## strontium calcium gold antimonide SrCaAuSb [F-43m]
r2SCAN+rVV10 results
average net Bader charge per Sr atom: 1.38 e
average net Bader charge per Ca atom: 1.42 e
average net Bader charge per Au atom: -1.17 e
average net Bader charge per Sb atom: -1.62 e

## Ca-Mg-Pt-Ga compound CaMgPt2Ga2 [P-3m1]
r2SCAN meta-GGA results
average net Bader charge per Ca atom: 1.46 e
average net Bader charge per Mg atom: 1.62 e
average net Bader charge per Pt atom: -1.73 e
average net Bader charge per Ga atom: 0.19 e

## Y2NiRhB2N2 [P-4m2]
r2SCAN meta-GGA results
average net Bader charge per Y atom: 1.93 e
average net Bader charge per Ni atom: -0.15 e
average net Bader charge per Rh atom: -0.65 e
average net Bader charge per B atom: 0.61 e
average net Bader charge per N atom: -2.13 e

## Y-Pd-Zn compound YPd2Zn5 [Immm]
r2SCAN meta-GGA results
average net Bader charge per Y atom: 1.75 e
average net Bader charge per Pd atom: -1.03 e
average net Bader charge per Zn atom: 0.06 e

## nickel rhodium tantalum oxide NiRhTaO6 [P42nm]
r2SCAN+U results
average net Bader charge per Ni atom: 1.43 e
average net Bader charge per Rh atom: 1.86 e
average net Bader charge per Ta atom: 3.03 e
average net Bader charge per O atom: -1.05 e

## zirconium oxide Zr2O [P42/mnm]
r2SCAN meta-GGA results
average net Bader charge per Zr atom: 0.75 e
average net Bader charge per O atom: -1.50 e

## ErB2C2 [P4/mbm]
r2SCAN meta-GGA results
average net Bader charge per Er atom: 1.81 e
average net Bader charge per B atom: 1.74 e
average net Bader charge per C atom: -2.64 e

## Sc-Pd-Cu compound Sc6Pd5Cu [Immm]
r2SCAN meta-GGA results
average net Bader charge per Sc atom: 1.58 e
average net Bader charge per Pd atom: -1.65 e
average net Bader charge per Cu atom: -1.24 e

## Fe6RhIr [P4/mmm]
r2SCAN meta-GGA results
average net Bader charge per Fe atom: 0.35 e
average net Bader charge per Rh atom: -0.87 e
average net Bader charge per Ir atom: -1.26 e

## Ba-Mg compound Ba2Mg3 [Fdd2]
r2SCAN meta-GGA results
average net Bader charge per Ba atom: 0.98 e
average net Bader charge per Mg atom: -0.65 e

## Sc-Rh-Al compound Sc2RhAl8 [P4/mmm]
r2SCAN meta-GGA results
average net Bader charge per Sc atom: 1.30 e
average net Bader charge per Rh atom: -4.49 e
average net Bader charge per Al atom: 0.24 e

## MgTiSiO5 [Cc]
r2SCAN meta-GGA results
average net Bader charge per Mg atom: 1.78 e
average net Bader charge per Ti atom: 2.41 e
average net Bader charge per Si atom: 3.32 e
average net Bader charge per O atom: -1.50 e